[HSE06] LiCs2Sb (Cmcm): calculated maximum bandgap in the neighbourhood of the Fermi energy = 1.484 eV, calculated energy gap between occupied and unoccupied states = 1.484 eV